1. Ti4Ta2C5(1 1 0) (space group C2/m), 4.4 Å film: PBEsol+DMFT largest lasting magnetic moment of any d shell in the paramagnetic regime 0.099 Bohr magnetons, max. instantaneous d moment 1.541 Bohr magnetons, mass enhancement factor 1.068
2. TaW4Mo (space group Cmm2): PBEsol+DMFT largest lasting magnetic moment of any d shell in the paramagnetic regime 0.026 Bohr magnetons, max. instantaneous d moment 1.737 Bohr magnetons, mass enhancement factor 1.018
3. TaRhPt (space group Imm2): PBEsol+DMFT largest lasting magnetic moment of any d shell in the paramagnetic regime 0.049 Bohr magnetons, max. instantaneous d moment 1.237 Bohr magnetons, mass enhancement factor 1.048
4. Ta2CoRu5 (space group I4/mmm), at 1.5 GPa: PBEsol+DMFT largest lasting magnetic moment of any d shell in the paramagnetic regime 0.337 Bohr magnetons, max. instantaneous d moment 1.540 Bohr magnetons, mass enhancement factor 1.276
5. Hf2Ir2CoNiAl2 (space group P-4m2), +2% uniaxial strain along [100]: PBEsol+DMFT largest lasting magnetic moment of any d shell in the paramagnetic regime 0.726 Bohr magnetons, max. instantaneous d moment 1.527 Bohr magnetons, mass enhancement factor 1.823
6. FeS2I (space group C2/m), +4.5% biaxial strain in the (001) plane: PBEsol+DMFT largest lasting magnetic moment of any d shell in the paramagnetic regime 0.789 Bohr magnetons, max. instantaneous d moment 1.747 Bohr magnetons, mass enhancement factor 1.856
7. RhNi2Mg3 (space group P4/mmm): PBEsol+DMFT largest lasting magnetic moment of any d shell in the paramagnetic regime 0.056 Bohr magnetons, max. instantaneous d moment 0.960 Bohr magnetons, mass enhancement factor 1.215
8. B2 CoAl (space group Pm-3m): PBEsol+DMFT largest lasting magnetic moment of any d shell in the paramagnetic regime 0.141 Bohr magnetons, max. instantaneous d moment 1.312 Bohr magnetons
9. Zr2IrNiGe4 (space group Pm), -1.5% uniaxial strain along [001]: PBEsol+DMFT largest lasting magnetic moment of any d shell in the paramagnetic regime 0.045 Bohr magnetons, max. instantaneous d moment 1.010 Bohr magnetons, mass enhancement factor 1.027
10. Fe2IrAl3(1 0 1) (space group P4/mmm), 11.0 Å film: PBEsol+DMFT largest lasting magnetic moment of any d shell in the paramagnetic regime 2.440 Bohr magnetons, max. instantaneous d moment 2.645 Bohr magnetons
11. Sc3Ru2Fe (space group Cmmm): PBEsol+DMFT largest lasting magnetic moment of any d shell in the paramagnetic regime 1.396 Bohr magnetons, max. instantaneous d moment 2.068 Bohr magnetons, mass enhancement factor 2.060